Calculated properties

Formula & Symmetry & Case & Functional & Result \\
\hline
RuAl(110)–MoS$_{2}$ monolayer interface & - & - & r2SCAN+rVV10 & unrelaxed work of separation 1.636 J/m²; spacing 2.273 Å; work function of the contact 4.859 eV; change of vacuum level on adding the sheet 0.093 eV \\
monoclinic BaSiP$_{2}$O$_{8}$ & C2/m, monoclinic & external pressure of 6 GPa & r²SCAN & lowest optical phonon at the zone centre (negative if imaginary) 96.18 cm⁻¹; mean electronic relative permittivity 2.810; long-wavelength refractive index (mean over directions) 1.676 \\
orthorhombic BaSnS$_{3}$ & Pnma, orthorhombic & temp. 600 K & r2SCAN+rVV10 & median free path (heat carriers) 16 nm; median speed (heat carriers) 2.3 km/s; median lifetime (heat carriers) 6.6 ps \\
orthorhombic LaYO$_{3}$(100) with a bcc Ta(100) overlayer & - & - & r2SCAN+rVV10 & shortest distance across 1.99 Å; interface dipole 1.80 eV \\
tetragonal ZrAgAl & I4mm, tetragonal & - & PBEsol & elastic Debye temperature 356.8 K \\
CaCo2O4 & Pnma & interstitial H & HSE06 & transition level above valence band (+1/0) 1.82 eV; transition level below conduction band (+1/0) 1.74 eV \\
orthorhombic Pb$_{3}$ZrTi$_{2}$O$_{9}$ & Pmm2, orthorhombic & zirconium-on-titanium antisite defect, growth conditions giving the lowest defect formation energy & r2SCAN with HSE06 band edges & formation energy with Fermi level at valence band top (charge +2) 0.82 eV; formation energy with Fermi level at valence band top (charge 0) 0.15 eV \\
NiAs-type FeN & P6$_{3}$/mmc, hexagonal & - & r²SCAN & colour CIELAB (L*) 80; colour CIELAB (a*) 1; colour CIELAB (b*) 4; colour CIELAB (C*) 4 \\